Computed values

Calculations on HfO(NO3)2 in Pnma with r2SCAN+rVV10 yield a unit cell volume (Z = 4) of 500.0 Å³ and a volume per atom of 12.50 Å³.
With DFT (r2SCAN), we obtain for Ba₉Na₃Rh₂ in P3̄m1, #164 a volume of the unit cell (14 atoms) of 725.6 Å³.
Calculations on LuSb3O9 in P21/m with r2SCAN+rVV10 yield a cell volume (26 atoms) of 311.0 Å³.
Calculations on SrMoF6 in P312 with DFT (PBEsol) yield a volume of the conventional unit cell of 135.4 Å³, a number of atoms in the cell of 8 and a volume per atom of 16.92 Å³.
Calculations on InMgPt in I4mm, #107 with DFT (PBEsol) yield a cell volume of 106.0 Å³ and a number of atoms in the cell of 6.
Calculations on antifluorite Mg₂Sn with DFT (PBEsol) yield a cell volume V of 306.4 Å³, a number of formula units Z of 4 and a volume per atom of 25.54 Å³.
With DFT (r2SCAN), we obtain for Hf₂KO₆Ti in Amm2, #38 a unit cell volume of 272.3 Å³, a number of formula units Z of 2 and a volume per atom of 13.62 Å³.
Calculations on LaRhBN in P4/nmm with DFT (r2SCAN) yield a unit cell volume (8 atoms) of 112.5 Å³.
With r2SCAN+D4, we obtain for AsF₇OW in P1, #1 a unit cell volume of 149.4 Å³ and a number of formula units Z of 1.
Calculations on Co4Ni in Immm with DFT (PBEsol) yield a unit cell volume (Z = 2) of 103.6 Å³.
With r2SCAN+rVV10, we obtain for HfO₆Sr₂Zr in Fm3̄m, #225 a unit-cell volume of 560.5 Å³, a number of formula units Z of 4 and a volume per atom of 14.01 Å³.
Calculations on TiLi3 in Pm-3m with MACE-MPA-0 (machine-learned potential) yield a unit cell volume (Z = 1) of 72.14 Å³.
Calculations on As₄Ba₂In₂Mg in C222, #21 with hybrid DFT (HSE06) yield a unit cell volume of 507.8 Å³ and a number of atoms in the cell of 18.
With r2SCAN+rVV10, we obtain for Tl2SmHoS4 in P2/m a conventional cell volume of 208.9 Å³ and a number of formula units Z of 1.
With r2SCAN+D3(BJ), we obtain for ClPZn₂ in P6̄m2, #187 a unit-cell volume of 79.31 Å³ and a number of atoms in the cell of 4.
With DFT (r2SCAN), we obtain for AuLaPt in Imm2, #44 a conventional cell volume of 280.4 Å³ and a number of formula units Z of 4.
With LAK, we obtain for BeMg₂P₂ in P4̄m2, #115 a unit cell volume of 79.05 Å³ and a number of atoms in the cell of 5.
With DFT (PBEsol), we obtain for F₈HgSr₃ in Pm3̄m, #221 a volume of the unit cell (Z = 1) of 186.7 Å³.
With B3LYP, we obtain for rhombohedral Cl₃CsGe (remark: it relaxed far from the starting structure) a cell volume V (hexagonal axes) of 574.5 Å³ and a number of atoms in the cell of 15.
Calculations on Gd2Ni2In in P4/mbm with DFT (PBEsol) yield a unit cell volume (10 atoms) of 194.8 Å³.
Calculations on Co₃Ta in P6₃/mmc, #194 with vdW-DF-cx yield a unit-cell volume (Z = 2) of 93.32 Å³.
With DFT (r2SCAN), we obtain for In₂MgY₃ in P4/mmm, #123 a unit cell volume of 160.0 Å³ and a number of atoms in the cell of 6.
With DFT (r2SCAN), we obtain for MoNi₃Rh₃ in P6₃/m, #176 a volume of the unit cell (Z = 2) of 178.1 Å³.
Calculations on Rh2CuAl in P2/m with DFT (r2SCAN) yield a conventional cell volume of 53.03 Å³, a number of atoms in the cell of 4 and a volume per atom of 13.26 Å³.